According to DFT-r2SCAN, Ag₂MgSiSe₃S (Cm) (at 300 K) has a lattice thermal conductivity within one 100 nm grain (a) of 0.73 W/(m K), a lattice thermal conductivity within one 100 nm grain (b) of 0.58 W/(m K) and a lattice thermal conductivity within one 100 nm grain (c) of 0.54 W/(m K).
According to DFT-r2SCAN, Ca₂TiO₄ (Fddd) (at 300 K) has a lattice thermal conductivity within one 100 nm grain (a) of 3.2 W/(m K), a lattice thermal conductivity within one 100 nm grain (b) of 4.3 W/(m K) and a lattice thermal conductivity within one 100 nm grain (c) of 4.6 W/(m K).
According to DFT-r2SCAN, ZnAlON (Pmc2₁) (at 600 K) has a lattice thermal conductivity within one 100 nm grain (a) of 9.6 W/(m K), a lattice thermal conductivity within one 100 nm grain (b) of 5.0 W/(m K) and a lattice thermal conductivity within one 100 nm grain (c) of 5.8 W/(m K).
At the r2SCAN+rVV10 level, titanium(IV) iodate (P1̄) (at 300 K) shows a lattice thermal conductivity within one 100 nm grain (a) of 2.2 W/(m K), a lattice thermal conductivity within one 100 nm grain (b) of 1.3 W/(m K) and a lattice thermal conductivity within one 100 nm grain (c) of 1.4 W/(m K).